First-principles data

According to r2SCAN+rVV10, Ba₃LaS₄ (P2/c) has a magnetic moment per formula unit of 0.00 μB.
According to OFR2, MnSiO₃ (R-3) has a total magnetic moment of 0.00 μB/formula unit.
According to r2SCAN+rVV10, In₃₆ReTe₁₇Se₁₈ (P3m1) has a magnetic moment per formula unit of 0.00 μB.
At the r²SCAN level, Ru₄Al₂Si (Pnma) shows a net moment of 0.00 μB/formula unit.